Calculated properties

SnO (Pca2$_{1}$, orthorhombic), ε_[100] = +3%, uniaxial / hybrid DFT (HSE06) / calculated energy band gap: 2.21 eV; vs measured: unstrained SnO (P4/nmm): band gap = 0.7 eV
RbInOSe (Pmc21) / hybrid DFT (HSE06) / calculated lowest direct bandgap: 2.75 eV / calculated band gap in the presence of spin-orbit coupling: 2.54 eV
CoPd$_{3}$ (P4/mmm, tetragonal) / DFT (r2SCAN) / ρ: 11.2 g/cm³
AgB$_{3}$O$_{5}$ (Pna2$_{1}$, orthorhombic), mobile holes (h⁺) / HSE06+SOC (remark: The holes are so heavy that they may hop rather than move in bands, which the calculation assumes) / highest power factor normalised by the relaxation time at room temperature: 6.7 ×10¹⁰ W/(m K² s) / highest power factor normalised by the relaxation time at 600 K: 7.9 ×10¹⁰ W/(m K² s) / highest power factor normalised by the relaxation time at 900 K: 7.7 ×10¹⁰ W/(m K² s)
IrPd4Pt15 (P4/mmm) / DFT (r2SCAN) / total magnetic moment per atom: 0.19 μB per atom
borcarite (Ca$_{4}$Mg[B$_{4}$O$_{6}$(OH)$_{6}$](CO$_{3}$)$_{2}$), conduction electrons / HSE06+SOC / Seebeck coefficient at 900 K and a carrier concentration of 1e+18 cm⁻³: -674 μV K⁻¹ / Seebeck coefficient at 900 K and a carrier concentration of 1e+19 cm⁻³: -476 μV K⁻¹ / Seebeck coefficient at 900 K and a carrier concentration of 1e+20 cm⁻³: -278 μV K⁻¹ / Seebeck coefficient at 900 K and a carrier concentration of 1e+21 cm⁻³: -80 μV K⁻¹
SrMgPd$_{2}$Ga (I$\bar{4}$m2, tetragonal) / DFT (r2SCAN) / resistivity–mean free path product along the worst axis: 19.8 ×10⁻¹⁶ Ω m²
Sr$_{2}$Ni$_{3}$P$_{3}$ (Immm, orthorhombic) / DFT (r2SCAN) / imaginary part of the interband dielectric function at 0.5 eV: 41 / imaginary part of the interband dielectric function at 0.75 eV: 25 / imaginary part of the interband dielectric function at 1 eV: 18 / imaginary part of the interband dielectric function at 1.25 eV: 18 / imaginary part of the interband dielectric function at 1.5 eV: 16 / imaginary part of the interband dielectric function at 2 eV: 12
Ag (111) (Fm$\bar{3}$m) on an InF$_{3}$ (0001) (R$\bar{3}$c) substrate / r²SCAN+rVV10 / shortest distance across the interface: 2.28 angstrom / interfacial dipole shift: -1.66 eV
ScHf$_{2}$TiP$_{4}$ (P2/m, monoclinic) / DFT (r2SCAN) / C46: 35.0 GPa
C5H10N2O2 (P21/c) / r²SCAN+rVV10 / C44: 1.7 GPa / C55: 14.0 GPa / C66: 4.0 GPa / C15: 6.7 GPa / C25: 0.0 GPa / C35: -1.6 GPa
Be$_{2}$Ge$_{2}$AsP$_{3}$ (C2, monoclinic), $\mathrm{C_{As}}$ center / r²SCAN with HSE06 band edges / acceptor ionization energy (0/-): 0.04 eV / (0/-) defect level below the bottom of the conduction band: 1.45 eV